Simulation summary

At the GGA-PBE level, Ga3AlInAsSb4 in Cm shows a cell volume of 601.7 Å³, a number of formula units Z of 2 and a volume per atom of 30.08 Å³.
According to PBE+U, KCu<sub>2</sub>CoF<sub>7</sub> in C2/c, #15 has a cell volume of 623.0 Å³, a number of formula units Z of 4 and a volume per atom of 14.16 Å³.
According to GGA-PBEsol, Mg6GaAl in Amm2 has a cell volume of 328.6 Å³ and a number of atoms in the cell of 16.
According to r²SCAN, MnRhAl<sub>2</sub> in I4/mmm, #139 has a cell volume (8 atoms) of 109.0 Å³.
At the PET-MAD-S 1.6 (machine-learned potential) level, CaAu<sub>4</sub>Sb<sub>2</sub> in R-3m, #166 shows a cell volume (hexagonal axes, 21 atoms) of 475.8 Å³.
At the vdW-DF-cx level, Zr<sub>4</sub>ZnC<sub>2</sub>Bi in P-6m2, #187 shows a cell volume of 140.9 Å³ and a number of formula units Z of 1.
At the GGA-PBEsol level, SnSi4C2Ge3 in Cm shows a cell volume of 347.8 Å³ and a number of formula units Z of 2.
According to GGA-PBEsol, SbSe<sub>2</sub> in P-3m1, #164 has a cell volume (Z = 1) of 74.88 Å³.
According to SevenNet-0 (machine-learned potential), Pd<sub>4</sub>GeSi<sub>3</sub> in Pm, #6 (remark: doubtful: it relaxed to a cell whose proportions differ from the given one's by over 8%) has a cell volume of 122.4 Å³, a number of formula units Z of 1 and a volume per atom of 15.30 Å³.
At the SCAN+rVV10 level, 1T-titanium(IV) telluride in P-3m1, #164 shows a cell volume (3 atoms) of 81.56 Å³.
According to HSE, Sn2Sb2Te5 in Cm has a cell volume of 607.9 Å³ and a number of atoms in the cell of 18.
According to r2SCAN+U, NiMnCl<sub>4</sub> in P2<sub>1</sub>2<sub>1</sub>2, #18 has a cell volume of 250.8 Å³, a number of atoms in the cell of 12 and a volume per atom of 20.90 Å³.
According to GGA-PBEsol, AuScZn<sub>2</sub> in Fm-3m, #225 has a cell volume (Z = 4) of 248.1 Å³ and a volume per atom of 15.51 Å³.
At the GGA-PBE level, SrCaSc2O5 in Cmcm shows a cell volume of 475.9 Å³, a number of formula units Z of 4 and a volume per atom of 13.22 Å³.
At the GGA-PBEsol level, BaMoS<sub>4</sub> in I4<sub>1</sub>/a, #88 shows a cell volume of 652.1 Å³ and a number of formula units Z of 4.
According to rSCAN, TiOs2Si in Fm-3m has a cell volume of 217.0 Å³ and a number of formula units Z of 4.